Calculated properties

crystal; symmetry; method; remark; result
TiTa4W3; Pmmm; PBEsol; -; magnetic moment per formula unit 0.00 μB
Sr2Rh3; R-3m, #166; r2SCAN; -; total magnetic moment 0.00 μB/formula unit
NbRuB3; Cmcm; r2SCAN; -; net magnetic moment 0.00 μB/formula unit
Li2CuAs; P63/mmc; PBE; -; total magnetic moment 0.00 μB/formula unit
CoNiCu; P4mm, #99; optB88-vdW; another spin order may be lower; net moment per formula unit 2.15 μB
Mg2NiZn3; R-3m, #166; r2SCAN; -; M_tot per f.u. 0.00 μ_B
Zr3Ir2Au4; C2/m, #12; r2SCAN; -; total magnetic moment 0.00 μB/formula unit
BaPtSi3; I4mm, #107; r2SCAN; -; total magnetic moment 0.00 μB/formula unit
CsB12N12(N3); P1, #1; r2SCAN; -; magnetic moment 0.00 μB/formula unit
AuAlO2; I4_1/a, #88; r²SCAN+rVV10; -; total magnetic moment 0.00 μB per formula unit
NbVS3Te; P3m1, #156; r2SCAN; -; magnetic moment 0.29 μB/formula unit
Sr2PdO3; Immm; r2SCAN; -; M_tot per f.u. 0.00 μ_B
ZrTiInN; P-3m1, #164; HSE06; -; M_tot per f.u. 0.14 μ_B
LiPt2S3; P6_3mc, #186; r²SCAN+rVV10; -; total magnetic moment per formula unit 0.00 μB
Ba2ZnF6; I4/mmm; r²SCAN+rVV10; -; total magnetic moment per formula unit 0.00 μB
V8GaC4; C2/m, #12; r2SCAN; -; magnetic moment 0.00 μB/formula unit
RuCo4Ni3; Pmm2; r2SCAN; another spin order may be lower; magnetic moment per formula unit 10.39 μB
Ba2BiPaO6; P21/c; HSE06; -; total spin moment 0.00 μB/formula unit
Cu2TeI; R3m, #160; rev-vdW-DF2; -; net moment 0.00 μB/formula unit
thionyl fluoride; P2_1/c, #14; r²SCAN+rVV10; -; total spin moment 0.00 μB per formula unit
MnFe3B4; Pm; r2SCAN; -; total spin moment per formula unit 7.98 μB
MoVS4; P-3m1, #164; LDA; -; net magnetic moment 0.43 μB/formula unit
(PI3)(P4O9); R3m, #160; r²SCAN+D4; -; total spin moment 0.00 μB/formula unit
GeTaO4F; P4/n, #85; HSE06; -; total magnetic moment 0.00 μB/formula unit